| crystal | functional | energy relative to the zinc blende structure [meV/atom] |
|---|---|---|
| NaCl-type AsB | PET-OMat-S (machine-learned potential) | 910.0 |